Within r²SCAN shifted to the HSE06 gap, LiPaAsN (P4/nmm) is found to have a refractive index for 589 nm light polarised normal to the c axis of 4.34 and a refractive index n_c at 589 nm of 4.35.
Al5GaSn (P4/mmm) was studied in OFR2, where its volume per atom equals 18.8 Å^3/atom.
Within r²SCAN+U shifted to the HSE06 gap, Li2Fe2SiO6 (C222) is found to have an absorption threshold for vertical transitions at α = 1 μm⁻¹ of 4.55 eV, a calculated absorption edge offset above E_g of 0.08 eV, an absorption threshold for vertical transitions at α = 10 μm⁻¹ of 4.66 eV, an α_dir(589 nm) of 0.00 per μm and a theoretical maximum power conversion efficiency of a 0.5 μm thick solar cell from direct absorption of 0.0 %.
The Fe 2p3/2 core level of grattarolaite (Fe3O3(PO4)) (R3m) was studied in DFT-HSE06, where its core-level binding energy referenced to the VBM equals 706.92 eV.
Within r²SCAN+U, Li2NiO3 (C2/m) is found to have a phonon free energy at 50 K of 80 meV per atom, a phonon free energy at 100 K of 80 meV per atom, a phonon free energy at 200 K of 75 meV per atom, a phonon free energy at 298 K of 65 meV per atom, a phonon free energy at 600 K of 2 meV per atom and a phonon free energy at 1000 K of -138 meV per atom.
Pd2AuSn2 (P3m1) was studied in DFT-r2SCAN, where its L* equals 83, its CIELAB red-green coordinate a* equals 1, its CIE b* equals 9 and its metric chroma C*_ab equals 9.
Within r²SCAN with HSE06 band edges, Ga on 6H-SiC(0001) (remark: this method failed its lab check) is found to have a Schottky barrier to the conduction band of 1.09 eV and a Schottky barrier to the valence band of 1.82 eV.
Within r²SCAN+U+rVV10, Tl2MnCl4 (P21/m) is found to have a hole effective mass along b of 1.1 m_e, a hole effective mass m_h* at 6° from the (001) normal of 9.8 m_e and a hole mass 6° off the a-axis of 49 m_e.
LiCaGe (Pnma) was studied in DFT-r2SCAN, where its magnitude of the Ca quadrupole coupling constant equals 0.763 MHz, its maximum calcium nuclear quadrupole resonance (NQR) frequency equals 0.160 MHz, its EFG tensor eigenvalue V_zz for Ge equals 10.2 ×10²¹ V/m², its asymmetry parameter η of the Ge EFG tensor equals 0.17, its magnitude of the Ge quadrupole coupling constant equals 48.3 MHz and its maximum germanium nuclear quadrupole resonance (NQR) frequency equals 8.03 MHz.
Within r²SCAN+rVV10, Rb2Po (Fm-3m) is found to have a minimum rubidium–polonium bond distance d_min of 3.75 Å.
Within DFT-r2SCAN, Hf6PdSn2 (P-62m) is found to have a volume per atom of 21.2 Å^3/atom.
BiInIrO6 (P-31c) (at 600 K) was studied in DFT-r2SCAN, where its median free path ℓ of the phonons that carry heat equals 2.4 nm, its median heat-carrier speed equals 1.9 km s⁻¹ and its median τ_ph (heat carriers) equals 1.6 ps.
two-layer pseudowollastonite (monocalcium silicate) (C2/c) (+1% biaxial strain in the (001) plane) was studied in r²SCAN+D4, where its one-third of the trace of the high-frequency dielectric tensor equals 2.704 and its n_∞ (orientational average) equals 1.644. When unstrained CaSiO3 (pseudowollastonite, C2/c) is measured, the refractive index is 1.611 (at 589 nm).
NiHf3S6 (Pnma) was studied in DFT-r2SCAN, where its mass density equals 6.55 g/cm3, its signed distance to the hull of all other phases (positive above) equals 28 meV per atom and its atomisation energy per atom equals 5.74 eV per atom.
Within DFT-PBEsol, Ti3Mo2Co (P4/mmm) is found to have a lowest zone-centre optic mode frequency (negative when imaginary) of 77.95 cm⁻¹.
Within r²SCAN + SOC, TaPCl10 (P-1) is found to have a valence-band spin splitting of 0.00 meV, a linear spin-splitting coefficient for holes of 0.00 eV Å, a spin splitting of the conduction band of 0.00 meV and a spin-splitting parameter α of the conduction band of 0.00 eV Å.
Within r²SCAN+rVV10, C7H6BrCl (Pna21) is found to have a carbon 2p occupation number per atom of 3.1, a hydrogen 1s occupation number per atom of 0.7, a barycentre of the filled part of the H 1s band referenced to the valence band edge E_v of -5.86 eV, a bromine 4p occupation number per atom of 5.1, a barycentre of the filled part of the Br 4p band referenced to the valence band edge E_v of -2.35 eV and a chlorine 3p occupation number per atom of 5.2.
TlFeCl5 (P-1) was studied in DFT-HSE06, where its highest Fe on-site moment magnitude within atom-centered spheres equals 3.92 Bohr magnetons and its highest Cl on-site moment magnitude within atom-centered spheres equals 0.16 Bohr magnetons.
Mg3Pt4Ga (I4/mmm) was studied in DFT-r2SCAN, where its density of states at the Fermi level with spin-orbit coupling equals 0.19 per eV per atom.
SmRh(110) grown on ZnTe(110) was studied in r²SCAN+rVV10 (remark: this method failed a lab check: work of separation), where its work of separation per unit area equals 1.68 J/m^2.
CaRhAl (Pnma) was studied in DFT-r2SCAN, where its EFG tensor eigenvalue V_zz for Al equals -0.61 ×10²¹ V/m², its asymmetry parameter η of the Al EFG tensor equals 0.27, its magnitude of the Al quadrupole coupling constant equals 2.17 MHz and its maximum aluminum nuclear quadrupole resonance (NQR) frequency equals 0.642 MHz.
Bi25FeO39 (R3) was studied in r²SCAN+U, where its mean Bader atomic volume of bismuth equals 20.2 Å3, its mean Bader atomic volume of iron equals 9.5 Å3 and its mean Bader atomic volume of oxygen equals 14.3 Å3.
Within r²SCAN+U shifted to the HSE06 gap, SrFe(AsO4)2 (C2/m) is found to have a principal refractive index at 589 nm (6° from b) of 2.28, a refractive index (589 nm, 29° from c) of 2.61 and a RI at 589 nm (vibration direction 33° from a) of 2.77.
Within r²SCAN+U, Na2LiMnF6 (P21/c) is found to have a mean Bader atomic volume of sodium of 8.1 Å3, a mean Bader atomic volume of lithium of 3.0 Å3, a mean Bader atomic volume of manganese of 7.4 Å3 and a mean Bader atomic volume of fluorine of 14.1 Å3.
Within DFT-r2SCAN, Y2ZnS4 (Pnma) is found to have an E above hull of 17 meV per atom, an atomisation energy per atom of 5.06 eV per atom and a mass density of 3.67 g/cm3.
Within DFT-r2SCAN, TaRhPtCu (I-4m2) is found to have an optical dielectric constant (real part, 633 nm) of 10 and an ε″(633 nm) of 22.
Within DFT-r2SCAN, LaAu (Cmcm) is found to have a √⟨u²⟩ per Cartesian component for La at 298 K of 0.104 Å and a √⟨u²⟩ per Cartesian component for Au at 298 K of 0.111 Å.
Within DFT-r2SCAN, the interface between largely disordered Ag3Tl and amorphous HfO2 (remark: a learned potential made the glass; this method failed its lab check) is found to have an effective work function of 4.203 eV.
Within r²SCAN+rVV10, Ba2HgS3 (Pnma) is found to have a √⟨u²⟩ per Cartesian component for Ba at 298 K of 0.103 Å, a √⟨u²⟩ per Cartesian component for Hg at 298 K of 0.116 Å and a √⟨u²⟩ per Cartesian component for S at 298 K of 0.106 Å.
Ag7AsS6 (P213) was studied in DFT-r2SCAN, where its effective mass of electrons equals 0.31 m_e.
KAg3Te2 (C2/m) was studied in a fit to the RPA's screening (on r²SCAN's bands), where its inverse screening length equals 1.21 Å⁻¹.
CaPdPtGa5 (Imm2) was studied in DFT-r2SCAN, where its density of states at the Fermi level with spin-orbit coupling equals 0.26 per eV per atom.